First-principles data

According to SG4, Nb3Ti in P4/mmm has a volume of 17.2 Å³ per atom.
At the r²SCAN+rVV10 level, PbCs2GeBr6 in Fm-3m shows a volume of 36.7 Å³ per atom.
According to r²SCAN, Ir3AuZn4 in I4/mmm has a volume of 13.9 Å³ per atom.
At the LDA level, NbPtGa in F-43m shows a volume of 17.6 Å³ per atom.
At the HSE06 level, Ba4SrMgN2Bi2 in Cmmm shows a volume of 30.5 Å³ per atom.
At the r²SCAN level, Ni2Pd3Pt3 in Immm shows a volume of 14.1 Å³ per atom.
At the r²SCAN level, tau-boride Co21Hf2B6 shows a volume of 10.1 Å³ per atom.
According to HSE06, Ag4Nb in I4/m (-2% biaxial strain parallel to (001)) has a volume of 17.2 Å³ per atom.
According to r²SCAN, Sn2RhSc6 in P-62m has a volume of 22.4 Å³ per atom.
According to PET-MAD-S 1.6 (machine-learned potential), TiSi3C4 in P3m1 has a volume of 11.0 Å³ per atom.
According to r²SCAN+rVV10, Zn2Sb2S5 in Pnma (spin-paired calculation) has a volume of 23.7 Å³ per atom.
At the mBEEF level, RhP in Cmcm shows a volume of 15.1 Å³ per atom.